Computed values

Q: What does rigid-ion Morse (force field) give for TiSiO4 [#160]?
A: The conventional cell volume (hexagonal axes, 72 atoms) is 1439 Å³.

Q: What does DFT (PBEsol) give for Pt4SiGe [P-6m2]?
A: The volume of the conventional unit cell is 89.37 Å³ and the number of formula units Z is 1.